Calculated properties

DFT-r2SCAN predicts that hexagonal In3Ir2La3 (space group #189) has an energy above the convex hull of 75 meV atom⁻¹, a cohesive energy per atom of 4.84 eV per atom, a D(E_F) of 0.72 per eV per atom, a bare electronic specific heat coefficient γ of 13.52 mJ/(mol K²), a density ρ of 9.24 g/cm3 and a formation enthalpy with spin-orbit coupling of -0.670 eV per atom. DFT-r2SCAN gives tetragonal Al4AuCu3Sr2 (space group #115) an energy above the convex hull of 108 meV atom⁻¹, a cohesive energy per atom of 3.64 eV per atom, a D(E_F) of 0.45 per eV per atom, a bare electronic specific heat coefficient γ of 10.7 mJ/(mol K²), a density ρ of 5.65 g/cm3 and a formation enthalpy with spin-orbit coupling of -0.342 eV per atom. r2SCAN+rVV10 predicts that monoclinic CrNiSe4 (space group #12) has an energy above the convex hull of 51 meV atom⁻¹, a cohesive energy per atom of 3.71 eV per atom, a D(E_F) of 0.38 per eV per atom, a bare electronic specific heat coefficient γ of 5.40 mJ/(mol K²) and a density ρ of 6.04 g/cm3. DFT-r2SCAN predicts that PtGe2 (space group Pnnm) has an energy above the convex hull of 16 meV atom⁻¹, a cohesive energy per atom of 4.80 eV per atom, a D(E_F) of 0.34 per eV per atom, a bare electronic specific heat coefficient γ of 2.40 mJ/(mol K²), a density ρ of 10.64 g/cm3 and a formation enthalpy with spin-orbit coupling of -0.312 eV per atom. DFT-r2SCAN predicts that tetragonal PdNaH2 (space group #123) has an energy above the convex hull of 0.0 meV atom⁻¹, a cohesive energy per atom of 2.77 eV per atom, a D(E_F) of 0.13 per eV per atom, a bare electronic specific heat coefficient γ of 1.20 mJ/(mol K²) and a density ρ of 5.06 g/cm3. DFT-r2SCAN gives ScPd14Cu (space group P4/mmm) an energy above the convex hull of 14 meV atom⁻¹, a cohesive energy per atom of 4.32 eV per atom, a D(E_F) of 1.18 per eV per atom, a bare electronic specific heat coefficient γ of 44.3 mJ/(mol K²) and a density ρ of 11.12 g/cm3. DFT-r2SCAN gives cubic Al2Mg (space group #227) an energy above the convex hull of 1 meV atom⁻¹, a cohesive energy per atom of 2.97 eV per atom, a D(E_F) of 0.33 per eV per atom, a bare electronic specific heat coefficient γ of 2.34 mJ/(mol K²) and a density ρ of 2.36 g/cm3. DFT-r2SCAN predicts that tetragonal Mg4Sc5La (space group #123) has an energy above the convex hull of 54 meV atom⁻¹, a cohesive energy per atom of 3.11 eV per atom, a D(E_F) of 0.83 per eV per atom, a bare electronic specific heat coefficient γ of 19.5 mJ/(mol K²) and a density ρ of 3.07 g/cm3. DFT-r2SCAN predicts that tetragonal AlPd15Hf4 (space group #123) has an energy above the convex hull of 0.0 meV atom⁻¹, a cohesive energy per atom of 5.37 eV per atom, a D(E_F) of 0.09 per eV per atom, a bare electronic specific heat coefficient γ of 4.2 mJ/(mol K²), a density ρ of 12.5 g/cm3 and a formation enthalpy with spin-orbit coupling of -0.844 eV per atom. DFT-r2SCAN predicts that monoclinic Pd8TeSe2 (space group #12) has an energy above the convex hull of 72 meV atom⁻¹, a cohesive energy per atom of 3.84 eV per atom, a D(E_F) of 0.48 per eV per atom, a bare electronic specific heat coefficient γ of 12.3 mJ/(mol K²), a density ρ of 10.39 g/cm3 and a formation enthalpy with spin-orbit coupling of -0.183 eV per atom. DFT-r2SCAN gives orthorhombic Ru2ThB2 (space group #70) an energy above the convex hull of 0.0 meV atom⁻¹, a cohesive energy per atom of 6.82 eV per atom, a D(E_F) of 0.28 per eV per atom, a bare electronic specific heat coefficient γ of 3.30 mJ/(mol K²), a density ρ of 10.19 g/cm3 and a formation enthalpy with spin-orbit coupling of -0.643 eV per atom. DFT-r2SCAN gives triclinic In3Mg8 (space group #2) an energy above the convex hull of 15 meV atom⁻¹, a cohesive energy per atom of 2.00 eV per atom, a D(E_F) of 0.33 per eV per atom, a bare electronic specific heat coefficient γ of 8.5 mJ/(mol K²) and a density ρ of 3.58 g/cm3. r2SCAN+rVV10 predicts that monoclinic La6SiSe2S3 (space group #12) has an energy above the convex hull of 18 meV atom⁻¹, a cohesive energy per atom of 5.88 eV per atom, a D(E_F) of 0.39 per eV per atom, a bare electronic specific heat coefficient γ of 11.0 mJ/(mol K²) and a density ρ of 5.70 g/cm3. DFT-r2SCAN gives cubic Ga4Co4Sr3 (space group #217) an energy above the convex hull of 137 meV atom⁻¹, a cohesive energy per atom of 3.45 eV per atom, a D(E_F) of 0.35 per eV per atom, a bare electronic specific heat coefficient γ of 9.0 mJ/(mol K²) and a density ρ of 5.90 g/cm3. DFT-r2SCAN predicts that cubic Ga2LaCa (space group #225) has an energy above the convex hull of 77 meV atom⁻¹, a cohesive energy per atom of 3.49 eV per atom, a D(E_F) of 0.65 per eV per atom, a bare electronic specific heat coefficient γ of 6.16 mJ/(mol K²) and a density ρ of 5.15 g/cm3. DFT-r2SCAN gives monoclinic Zn2Ca2Ge (space group #12) an energy above the convex hull of 61 meV atom⁻¹, a cohesive energy per atom of 2.66 eV per atom, a D(E_F) of 0.29 per eV per atom, a bare electronic specific heat coefficient γ of 3.40 mJ/(mol K²) and a density ρ of 4.17 g/cm3.